Simulation summary

compound & space group & case & theory & remark & result \\
\hline
PuCs2Br4F2 & C2/m & - & r2SCAN+rVV10 & - & effective mass of electrons along the crystallographic b axis 9.9 m_0 \\
Y3NaSiS7 & P6_3 & - & r2SCAN & - & Kurtz–Perry effective second-harmonic generation coefficient d_KP 2.25 pm/V; maximum SHG coefficient d for parallel pump and harmonic polarizations 5.50 pm/V; Miller coefficient 0.015 pm/V \\
Cu2Ga2SeS3 & C2 & - & r2SCAN + SOC & The undoped crystal's own electrons and holes change the coefficient by 10 μV/K or more up to 10¹⁸ per cm³ at 900 K, and the second set's often at heavier doping and lower temperature too. Those values hang on the gap, and on giving electrons and holes the same relaxation time. r2SCAN usually makes a gap too narrow. HSE06 gives these bands a gap of 1.93 eV & Seebeck coefficient at zero doping and T = 600 K -626 μV K⁻¹; Seebeck coefficient at zero doping and T = 900 K -420 μV K⁻¹ \\
Ho3HfRh4 & P4/mmm & - & r2SCAN & - & particle elongation (Gibbs–Wulff construction) 1.02; flatness of the crystal's equilibrium form 1; area fraction of the dominant facet family in the Wulff shape 39.6 %; mean surface energy of the equilibrium morphology 1.52 J/m^2; formation energy of a 5 nm nanoparticle -0.741 eV atom⁻¹; Wadell sphericity of the Wulff polyhedron 0.95 \\
Cu2AgPS4 & I-42m & vacancy on the sulfur sublattice (V_S) & r2SCAN with HSE06 band edges & - & transition level ε(0/2−) measured from the VBM 2.04 eV; transition level ε(0/2−) measured down from the CBM 0.49 eV \\
MgSiO3 & Pbca & interstitial H, in the growth that favours it most & r2SCAN with HSE06 band edges & - & energy of defect formation with the Fermi level at the gap centre 1.40 eV \\
C13H9N3O2 & P2_1 & - & r2SCAN+rVV10 & - & m_e* 20.00 m_0 \\
Al3Pt4La2Ge & P-4m2 & - & r2SCAN & - & distance between the nearest platinum and aluminum atoms 2.51 Å; distance between the nearest platinum and germanium atoms 2.55 Å; distance between the nearest lanthanum and platinum atoms 3.32 Å \\